CS2 in C2/c
functional: LDA
unit cell volume (12 atoms): 268.4 Å³

Zr3ZnC in Cmcm
functional: r²SCAN
conventional cell volume (Z = 4): 355.0 Å³

PtPdGeSi in Cm
functional: PET-OMAD-S (machine-learned potential)
cell volume: 490.7 Å³
number of formula units Z: 8

ZrMo2N3 in P4/nmm
functional: HSE06
volume of the conventional unit cell (Z = 2): 125.6 Å³

Ba3Ti2SnO9 in Cmmm
functional: WC
unit-cell volume: 394.5 Å³
number of formula units Z: 2
volume per atom: 13.15 Å³

SrCu2O2 in I41/amd
functional: PBEsol
unit cell volume (Z = 4): 287.2 Å³
volume per atom: 14.36 Å³

YSc2Hf3Ir6 in Immm
functional: HSE12s
unit cell volume (Z = 2): 417.4 Å³

TiAl2 in Pnma
functional: r²SCAN
unit-cell volume (12 atoms): 190.2 Å³

CsVMo2O8 in P-3m1
functional: SevenNet-l3i5 (machine-learned potential)
unit cell volume (Z = 1): 245.4 Å³

Fe2PdNi in P4/mmm
functional: EAM (force field)
unit-cell volume: 49.86 Å³
number of formula units Z: 1
volume per atom: 12.46 Å³

WMoRu2 in Pmmm
functional: revTPSS
cell volume: 57.86 Å³
number of formula units Z: 1
volume per atom: 14.46 Å³

In3GaSe3S3 in P1
functional: MACE-MPA-0 (machine-learned potential)
cell volume V: 236.6 Å³
number of formula units Z: 1
volume per atom: 23.66 Å³

Pd5AgSn3 in P63/mcm
functional: PBEsol
cell volume V (Z = 2): 301.0 Å³

Cd2SeTe in R3m
functional: PBE
conventional cell volume (hexagonal axes, 12 atoms): 395.6 Å³

Y2Ru3Au in R-3m
functional: BEEF-vdW
volume of the unit cell (hexagonal axes): 337.5 Å³
number of formula units Z: 3
volume per atom: 18.75 Å³

ordered Zr0.125Ti0.875O2 in C2/m
functional: r²SCAN
unit cell volume: 1129 Å³
number of atoms in the cell: 96